DFT results

- La$_3$Cu$_3$Sb$_4$ (I$\bar{4}$3d), carbon incorporated on the antimony sublattice (C$_{\mathrm{Sb}}$): r²SCAN with HSE06 band edges (−1/0) CTL above the VBM 0.05 eV, (−1/0) CTL below the CBM 0.48 eV
- Cs5I3Br2 (C2/m): r²SCAN+rVV10 hole eff. mass (b direction) 2.8 m_e, hole band mass in a direction inclined at 7° to [100] 3.4 m_e, m$_h$* (7° from c*) 17 m_e
- La$_3$SnO$_6$ (R$\bar{3}$), conduction electrons: HSE06 with spin–orbit coupling Seebeck coefficient (1e+18 cm⁻³ doping, 600 K) -726 μV K⁻¹, Seebeck coefficient (1e+19 cm⁻³ doping, 600 K) -527 μV K⁻¹, Seebeck coefficient (1e+20 cm⁻³ doping, 600 K) -328 μV K⁻¹, Seebeck coefficient (1e+21 cm⁻³ doping, 600 K) -116 μV K⁻¹
- Ca$_2$Pt$_2$ZnSn$_3$ (Cm): DFT-r2SCAN main component V$_{zz}$ of the EFG tensor at Zn 5.02 ×10²¹ V/m², Zn-site field-gradient asymmetry parameter 0.06, unsigned quadrupole coupling constant (QCC) of Zn 14.8 MHz, highest NQR transition frequency for Zn 4.44 MHz
- Ca$_5$Ga$_2$Sb$_6$ (Pbam): HSE06 with spin–orbit coupling S (undoped, τ ∝ 1/DOS, 300 K) -191 μV K⁻¹, S (undoped, τ ∝ 1/DOS, 600 K) -115 μV K⁻¹, S (undoped, τ ∝ 1/DOS, 900 K) -74 μV K⁻¹
- PtZn$_2$ (Cmcm): DFT-r2SCAN (ρλ)_max (worst transport axis) 15.4 ×10⁻¹⁶ Ω m²
- TiPtAuLi (I$\bar{4}$m2): PET-MAD-S 1.6 (machine-learned potential) K$_0$ 126 GPa
- CoTeSe (P2$_1$3): DFT-r2SCAN minimum cobalt–selenium bond distance d$_{min}$ 2.51 Å, minimum cobalt–tellurium bond distance d$_{min}$ 2.59 Å
- Ba$_8$Bi$_5$As (I$\bar{4}$): DFT-HSE06 theoretical bandgap energy 0.00 eV
- Y$_4$Mg$_3$Fe (P4/mmm): r²SCAN with spin–orbit coupling orbital moment μ$_L$ of Fe for spins parallel to the c axis 0.056 μB, orbital moment of Fe for a-axis magnetisation 0.059 μB
- VNiIrGa (I$\bar{4}$m2): DFT-r2SCAN minimum nickel–gallium bond distance d$_{min}$ 2.60 Å, minimum vanadium–iridium bond distance d$_{min}$ 2.60 Å, minimum vanadium–nickel bond distance d$_{min}$ 2.60 Å
- RaPb$_3$F$_8$ (I4/mmm): r²SCAN shifted to the HSE06 gap with spin–orbit coupling photon energy hν at the 1 per micron onset of direct absorption 5.56 eV, theoretical onset energy in excess of the band gap E$_g$ 0.22 eV, photon energy hν at the 10 per micron onset of direct absorption 5.75 eV, 589 nm absorption coefficient due to k-conserving transitions 0.00 per μm, ideal solar cell efficiency for a 0.5 μm thick absorber with direct absorption only 0.0 %